Simulation summary

Li2HgSiS2Se2 (space group Fmm2) was studied in r²SCAN0, where its unit cell volume equals 702.4 Å³, its number of formula units Z equals 4 and its volume per atom equals 21.95 Å³.
Tl3SbCl6 (space group P21/c) was studied in r²SCAN+rVV10, where its unit cell volume (20 atoms) equals 608.2 Å³.
TaNb2V3N6 (space group P-6) was studied in PET-MAD-S 1.6 (machine-learned potential), where its unit cell volume equals 126.5 Å³ and its number of atoms in the cell equals 12.
SrInAlSe4 (space group P4/nbm) was studied in PET-MAD-S 1.6 (machine-learned potential), where its unit cell volume (Z = 2) equals 404.8 Å³.
Ba3SrNb2Mo2O12 (space group I-42d) was studied in r2SCAN, where its unit cell volume equals 1084 Å³ and its number of atoms in the cell equals 80.
Within SevenNet-0 (machine-learned potential), Sr2HfRuO6 (space group P4/mcc) is found to have a unit cell volume of 265.6 Å³ and a number of atoms in the cell of 20.
Within r2SCAN, In5As3P2 (space group Imm2) is found to have a unit cell volume (20 atoms) of 547.0 Å³ and a volume per atom of 27.35 Å³.
NaCaBi (space group F-43m) was studied in PBEsol, where its unit cell volume equals 410.5 Å³ and its number of formula units Z equals 4.
LaYRh6Sn4 (space group P6/mmm) was studied in PBE, where its unit cell volume (12 atoms) equals 241.5 Å³.
Fe2Ir (space group I4/mmm) was studied in r2SCAN, where its unit cell volume equals 77.82 Å³ and its number of atoms in the cell equals 6.
RbAg2Cl3 (space group Immm) was studied in MACE-MPA-0+D3(BJ) (machine-learned potential), where its unit cell volume (12 atoms) equals 316.3 Å³.
Rb2Na2Li2Te5 (space group Imm2) was studied in r2SCAN, where its unit cell volume (22 atoms) equals 724.2 Å³.